Calculated properties

crystal  space group  method  calculated E_g (G0W0, no excitonic correction) [eV]
LaCO  C2/m, monoclinic  G0W0@r2SCAN, before the exciton  5.12